DFT results

[r²SCAN+U] Fe4LuBaO7 in P1, #1 (remark: the magnetic order is undecided): total spin moment per formula unit = 1.00 μB
[HSEsol] ZrCl3 in P6_3/mcm, #193 (remark: in its own antiferromagnetic order): total spin moment per formula unit = 0.00 μB
[PBEsol] CrYF6 in R-3, #148 (remark: other calculations of this phase find no net moment): total spin moment per formula unit = 3.00 μB
[PBEsol] Fe2YB2 in I4/mmm, #139: total spin moment per formula unit = 0.00 μB
[r²SCAN+rVV10] PdCuK2Cl6 in P2_1/m, #11: total spin moment per formula unit = 0.00 μB
[r²SCAN+rVV10] PdMnTe4 in P2/m, #10: total spin moment per formula unit = 3.39 μB
[PBE] Fe2ScKO4 in P4/mmm, #123 (remark: another spin order may be lower): total spin moment per formula unit = 6.15 μB
[r²SCAN+rVV10] Ni3Ca4C5 in C2/m, #12: total spin moment per formula unit = 0.00 μB
[MS1] EuCuSBr in P4/nmm (remark: another spin order may be lower): total spin moment per formula unit = 6.92 μB
[PBEsol] FeCo in P2_1/m, #11: total spin moment per formula unit = 4.27 μB
[r2SCAN] Zn7MgO8 in Cm, #8: total spin moment per formula unit = 0.00 μB
[PBE] V2Ba2LiGe in Fddd, #70: total spin moment per formula unit = 0.01 μB
[r2SCAN] GdLaI5Br in P1, #1 (remark: the magnetic order is undecided): total spin moment per formula unit = 7.00 μB
[r2SCAN] Co3Mn in Pmmn, #59: total spin moment per formula unit = 8.9 μB
[r²SCAN+rVV10] rutile TiO2 in P4_2/mnm, #136: total spin moment per formula unit = 0.00 μB
[r2SCAN] LaI5 in I4122: total spin moment per formula unit = 0.00 μB
[r²SCAN+U] Fe4DyLa3O12 in Pm, #6 (remark: 4f moments left out): total spin moment per formula unit = 0.00 μB
[r2SCAN] LaBO3 in R3m: total spin moment per formula unit = 0.00 μB
[r2SCAN] Sc2Hf3N4 in P-3m1: total spin moment per formula unit = 0.00 μB
[LDA] Cu2Rh in P-62m, #189: total spin moment per formula unit = 0.00 μB
[LDA] C16H24Br4CuN2 in C2, #5 (remark: another spin order may be lower): total spin moment per formula unit = 1.00 μB
[r2SCAN] Fe3Ba2NaO6 in Fmmm, #69: total spin moment per formula unit = 0.00 μB
[r2SCAN] Na3MoO3N in Pmn21: total spin moment per formula unit = 0.00 μB
[r²SCAN+D4] TeS in P3_121, #152: total spin moment per formula unit = 0.00 μB
[optB86b-vdW] Sn2VS4Se2 in P3m1, #156 (remark: another spin order may be lower): total spin moment per formula unit = 1.03 μB
[r2SCAN] Mn2MgS4 in P2/m, #10: total spin moment per formula unit = 0.00 μB
[r2SCAN] GaIrFeMn in F-43m, #216: total spin moment per formula unit = 6.99 μB
[r2SCAN] IrNi2Fe2 in P2_1/m, #11 (remark: the magnetic order is undecided): total spin moment per formula unit = 8.54 μB
[HSE06] Sc2Pt2O7 in Fd-3m, #227: total spin moment per formula unit = 0.00 μB
[r²SCAN+U] CoCeO3 in Cmcm, #63: total spin moment per formula unit = 0.00 μB
[MVS] V2HfTe4 in Cm, #8: total spin moment per formula unit = 0.00 μB
[r2SCAN] Ga3Ni6VTa2 in Cmcm, #63: total spin moment per formula unit = 0.00 μB